First-principles data

r2SCAN+D4 run on Ta5SeS2 (Pm) finished: total spin moment = 0.00 μB/formula unit
r2SCAN+rVV10 run on Na2CdGeS4 (I-4) finished: total spin moment = 0.00 μB/formula unit
r2SCAN+U run on FeO (I4/mmm) finished: total spin moment = 0.00 μB/formula unit
revTPSS run on Ca2CrReO6 (Fm-3m) (remark: doubtful) finished: total spin moment = 1.0 μB/formula unit
DFT-r2SCAN run on LiCu2Se2 (P-4m2) finished: total spin moment = 0.00 μB/formula unit
r2SCAN+rVV10 run on BiSc3Te6 (Pm) finished: total spin moment = 0.00 μB/formula unit
DFT-r2SCAN run on YbFe4P12 (Im-3) finished: total spin moment = 1.62 μB/formula unit
DFT-r2SCAN run on MoRu (Pm-3m) (remark: doubtful; another spin order may be lower) finished: total spin moment = 1.23 μB/formula unit
r2SCAN+rVV10 run on ScVAsSe2 (R3m) (remark: the magnetic order is undecided) finished: total spin moment = 0.00 μB/formula unit
HSE06+D3 run on D03 Fe3Ga finished: total spin moment = 8.8 μB/formula unit
r2SCAN+rVV10 run on SrThZn4Si4 (P4/mmm) finished: total spin moment = 0.00 μB/formula unit
r2SCAN+rVV10 run on CuInSiS4 (Cmcm) finished: total spin moment = 0.00 μB/formula unit